Simulation summary

formula; symmetry; functional; result
Sc2HfCo3; P-3m1; r²SCAN; site moments (Hf) -0.29 μB
Ag1 La2 Sn1; P4/mmm, no. 123; r²SCAN; site moments (La) 0.12 μB
Ba1 Cr1 O6 U1; C2, no. 5; r²SCAN+U; "site moments (Cr) 1.65 μB; site moments (U) 0.05 μB"
Cl6 Cs2 Na1 Pu1; I4/m, no. 87; r²SCAN+rVV10; site moments (Pu) 4.68 μB
Ca2 Cu2 Ni15; R-3m, no. 166; r²SCAN; site moments (Ca) -0.05 μB
Co1 Cr2 Ni9; P4/mmm, no. 123; r²SCAN; "site moments (Cr) 2.65 μB; site moments (Co) 2.17 μB"
Al1 La3 Se7 Ti1; P6_3, no. 173; r²SCAN+rVV10; "site moments (La) 0.04 μB; site moments (Ti) 1.32 μB"
Co7 Ge1; Pmm2, no. 25; r²SCAN; site moments (Ge) -0.05 μB
SrCeInCl6; P-31c; r²SCAN+U; site moments (Ce) 0.99 μB
Rb2NiBr6; Fm-3m; r²SCAN+U+rVV10; "site moments (Ni) 1.06 μB; site moments (Br) -0.12 μB"
BaSr6Mg; Amm2; r²SCAN; "site moments (Ba) -0.07 μB; site moments (Mg) -0.04 μB"
Al1 Co1 Nb6; Pm-3, no. 200; r²SCAN; site moments (Co) 1.38 μB
Hf1 In4 Sc3; Pmma, no. 51; r²SCAN; site moments (Hf) 0.57 μB
Np1 Pu2 Rb2 Se6; C2/m, no. 12; r²SCAN+rVV10; "site moments (Np) 3.17 μB; site moments (Pu) 4.79 μB"
Mo1 O6 W1 Zn2; P2_1/c, no. 14; r²SCAN+U; "site moments (W) 0.50 μB; site moments (Mo) 1.74 μB"
Cr1 Np2 S6 Tl2; C2/m, no. 12; r²SCAN+rVV10; site moments (Cr) 2.88 μB
Co2 Pt1 Sc3; P4/mmm, no. 123; r²SCAN; "site moments (Co) 1.30 μB; site moments (Pt) 0.04 μB"
Al1 Cr1 Ir1 V1; F-43m, no. 216; r²SCAN; "site moments (V) -1.13 μB; site moments (Cr) 2.01 μB; site moments (Ir) 0.10 μB"
Ag1 Pu1 S4 Ti1; Imma, no. 74; r²SCAN; "site moments (Pu) 4.49 μB; site moments (Ti) 0.28 μB"
L21 Co2MnAl; -; r²SCAN; "site moments (Co) 0.85 μB; site moments (Mn) 2.86 μB; site moments (Al) -0.10 μB"
Fe3 W1; P4/mmm, no. 123; r²SCAN; site moments (W) -0.32 μB
Co1 Ni1 Pt2; Pmmm, no. 47; r²SCAN; "site moments (Co) 2.23 μB; site moments (Ni) 0.97 μB; site moments (Pt) 0.38 μB"
HfTi4Se8; R-3m; r²SCAN; site moments (Hf) 0.03 μB
Co1 Ni1 Sc1 Sn1; F-43m, no. 216; r²SCAN; "site moments (Sc) -0.07 μB; site moments (Co) 1.58 μB; site moments (Ni) 0.57 μB; site moments (Sn) 0.04 μB"
NiF4 (nickel(IV) fluoride); C2/m, no. 12; r²SCAN+U+rVV10; site moments (Ni) 1.75 μB
Eu1 O12 P4 Rb1; P2_1/c, no. 14; r²SCAN; site moments (Eu) 5.93 μB
Mg2 Ni2 Ru1 Zn5; P4/mbm, no. 127; r²SCAN; "site moments (Ni) 0.11 μB; site moments (Ru) 0.92 μB"
Ca1 Ge2 Sr2; P4/mbm, no. 127; r²SCAN; "site moments (Sr) 0.04 μB; site moments (Ca) 0.07 μB"
Cr1 F6 Fr2 K1; Fm-3m, no. 225; r²SCAN+U; site moments (Cr) 2.42 μB
Cr3 Mo2 W1; Cmmm, no. 65; r²SCAN; "site moments (W) -0.26 μB; site moments (Mo) -0.35 μB"
Co1 Nb1 Ti4; C2/m, no. 12; r²SCAN; "site moments (Nb) 0.12 μB; site moments (Co) 1.34 μB"
C16H14CuN8; P2_1/c, no. 14; r²SCAN+rVV10; site moments (Cu) 0.63 μB